DFT results

formula  symmetry  functional  result
BaSi2As2  P4_2mc  r²SCAN  thermal expansion contribution to the band gap temperature coefficient at 300 K 0.04 meV/K; thermal-expansion term of the zero-point band-gap renormalisation 8 meV; thermal expansion contribution to the band gap renormalization at 300 K (including zero-point expansion) 18 meV
Ag3P11  Cm  r²SCAN  fixed-lattice el-ph contribution to dE_g/dT at 300 K -0.26 meV/K; explicit (electron-phonon) part of the zero-point shift of Eg -62 meV; phonon-induced band gap shift at 300 K (fixed lattice, including zero-point motion) -108 meV
YSc3O6  P2_1/m  r²SCAN  thermal expansion contribution to the band gap temperature coefficient at 300 K 0.03 meV/K; thermal-expansion term of the zero-point band-gap renormalisation 6 meV; thermal expansion contribution to the band gap renormalization at 300 K (including zero-point expansion) 12 meV
CuBe2GaTe4  I-42m  r²SCAN  fixed-lattice el-ph contribution to dE_g/dT at 300 K -0.23 meV/K; explicit (electron-phonon) part of the zero-point shift of Eg -45 meV; phonon-induced band gap shift at 300 K (fixed lattice, including zero-point motion) -94 meV